Q: What does PET-OMAD-S (machine-learned potential) give for half-Heusler HfNiSn (space group F-43m)?
A: The longitudinal sound speed in the polycrystalline material is 4.492 km/s, the polycrystalline transverse sound velocity is 2.558 km/s and the Debye temperature (elastic) is 320.7 K.

Task: estimate the PET-MAD-S 1.6 (machine-learned potential) result for fcc Zr.
Answer: longitudinal sound speed in the polycrystalline material 3.846 km/s, polycrystalline transverse sound velocity 1.615 km/s and Debye temperature (elastic) 189.5 K
In experiments on Zr (P63/mmc), the transverse speed of sound is 2.3 km/s and the Debye temperature is 291 K (calorimetric, low-temperature limit). In experiments on Zr (hexagonal, P63/mmc), the longitudinal speed of sound is 4650 m/s, or 4.65 km/s (298 K).

Task: estimate the DFT-PBEsol result for InScN2 (space group No. 160) (ε_[11-20] = +1.5%, uniaxial).
Answer: longitudinal sound speed in the polycrystalline material 6.168 km/s, polycrystalline transverse sound velocity 2.955 km/s and Debye temperature (elastic) 402.8 K

Q: What does PET-OMAD-S (machine-learned potential) give for Ga3AlP4 (space group No. 215)?
A: The longitudinal sound speed in the polycrystalline material is 6.121 km/s, the polycrystalline transverse sound velocity is 3.463 km/s and the Debye temperature (elastic) is 421.0 K.

Q: What does DFT-PBEsol give for rock-salt SnTe (space group Fm-3m)?
A: The longitudinal sound speed in the polycrystalline material is 3.685 km/s, the polycrystalline transverse sound velocity is 2.186 km/s and the Debye temperature (elastic) is 229.6 K.
When SnTe (Fm-3m) is measured, the longitudinal speed of sound is 3250 m/s (ultrasonic pulse echo), the transverse speed of sound is 1.838 km/s and the Debye temperature is 132 K (cubic).

Task: estimate the DFT-PBEsol result for CsAu (space group Pm-3m) (+0.8% biaxial strain in the (110) plane).
Answer: longitudinal sound speed in the polycrystalline material 1.816 km/s, polycrystalline transverse sound velocity 1.028 km/s and Debye temperature (elastic) 102.9 K
In the lab, unstrained CsAu (CsCl type, Pm-3m) shows a Debye temperature of 72 K (4.2 K, from recoil-free fraction relative to metallic Au, at 1 bar, 197Au Mössbauer spectroscopy).

Q: What does PET-OMAD-S (machine-learned potential) give for cubic ZnSe?
A: The longitudinal sound speed in the polycrystalline material is 4.311 km/s, the polycrystalline transverse sound velocity is 2.282 km/s and the Debye temperature (elastic) is 269.5 K.
Experiment gives ZnSe (F-43m) a longitudinal speed of sound of 4.58 km/s, a transverse speed of sound of 2.46 km/s and a Debye temperature of 271 K.

Q: What does PET-OMAD-S (machine-learned potential) give for TlLiGe (space group No. 216)?
A: The longitudinal sound speed in the polycrystalline material is 3.132 km/s, the polycrystalline transverse sound velocity is 1.721 km/s and the Debye temperature (elastic) is 203.7 K.

Task: estimate the PET-OMAD-S (machine-learned potential) result for GaRhLi2 (space group No. 216).
Answer: longitudinal sound speed in the polycrystalline material 4.811 km/s, polycrystalline transverse sound velocity 2.486 km/s and Debye temperature (elastic) 353.3 K

Task: estimate the DFT (LDA) result for B1 PbSe.
Answer: longitudinal sound speed in the polycrystalline material 3.441 km/s, polycrystalline transverse sound velocity 1.936 km/s and Debye temperature (elastic) 210.6 K
In the lab, PbSe (Fm-3m) shows a longitudinal speed of sound of 3220 m/s (NaCl type), a transverse speed of sound of 1750 m/s (300 K, ultrasonic pulse-echo) and a Debye temperature of 138 K (cubic, single crystal).

Q: What does PET-OMAD-S (machine-learned potential) give for PbTe (space group Fm-3m) (on the lattice of BaTe)?
A: The longitudinal sound speed in the polycrystalline material is 2.153 km/s, the polycrystalline transverse sound velocity is 1.375 km/s and the Debye temperature (elastic) is 129.6 K.
As measured, unstrained PbTe (phase not stated) has a Debye temperature of 136 K (100 K). As measured, unstrained PbTe (rock-salt, Fm-3m) has a longitudinal speed of sound of 2910 m/s, or 2.91 km/s (ultrasonic) and a transverse speed of sound of 1610 m/s (ultrasonic).

Task: estimate the DFT-PBEsol result for SnSi7 (space group No. 215).
Answer: longitudinal sound speed in the polycrystalline material 7.109 km/s, polycrystalline transverse sound velocity 4.142 km/s and Debye temperature (elastic) 491.2 K

Task: estimate the DFT-PBEsol result for IrRh (space group P4/mmm).
Answer: longitudinal sound speed in the polycrystalline material 5.925 km/s, polycrystalline transverse sound velocity 3.429 km/s and Debye temperature (elastic) 472.7 K

Q: What does DFT-PBEsol give for antifluorite Be2C (ε_biax = +0.8% in the (001) plane)?
A: The longitudinal sound speed in the polycrystalline material is 14.31 km/s, the polycrystalline transverse sound velocity is 9.677 km/s and the Debye temperature (elastic) is 1661 K.